Simulation summary

Pm-3m SrHg(110) on R-3m BaSiF6(11-20) by r2SCAN+rVV10 (remark: this method failed a lab check: work of separation) => ideal work of separation 0.45 J/m^2
P63/m LaBr3(10-10) on I4/mmm BaO2(001) by r2SCAN+rVV10 => ideal work of separation 0.22 J/m^2, shortest interfacial contact distance 3.12 Å, interface dipole potential step ΔV 0.34 eV